Simulation summary

When ErCo2Ge2 [I4/mmm, No. 139] is calculated with r2SCAN meta-GGA, the Drude plasma energy ħΩ_p is 3.57 eV, the rms Fermi velocity ⟨v_F²⟩^(1/2) is 4.00 ×10⁵ m/s, the interconnect figure of merit ρλ is 16.2 ×10⁻¹⁶ Ω m², the minimum plasma energy ħω_p is 3.19 eV, the largest intraband plasma frequency is 4.22 eV and the resistivity–mean free path product along the best axis is 12.3 ×10⁻¹⁶ Ω m².